Q: What does r2SCAN meta-GGA give for inverse spinel magnesium gallate (Imma)?
A: The pressure derivative of the band gap is 42.9 meV/GPa, the computed bandgap volume deformation potential αV is -8.43 eV, the computed hydrostatic deformation potential of the lowest direct gap (dE/d ln V) is -8.42 eV and the bulk modulus (K) is 197 GPa.
Measurements on MgGa2O4 (spinel, Fd-3m) find a bulk modulus of 192 GPa (derived from measured elastic constants).

Q: What does r2SCAN with hybrid band edges give for amorphous Sc0.7La0.3O1.5 on 4H-SiC (remark: a learned potential made the glass; this method failed a lab check: barrier for electrons)?
A: The electron barrier height is 0.497 eV.

Task: estimate the r2SCAN+rVV10 result for the 1L WSSe (Se side down)/Cu(100) interface.
Answer: unrelaxed work of separation W_sep 0.836 J/m^2, interfacial spacing 2.481 Å, work function Φ of the contact 4.664 eV and vacuum level shift on adding the 2D layer 0.196 eV

Q: What does r2SCAN+rVV10 give for Ca5P3 (I4/mcm)?
A: The mean Bader basin volume V_Bader of Ca is 15.4 Å^3 and the mean Bader basin volume V_Bader of P is 38.0 Å^3.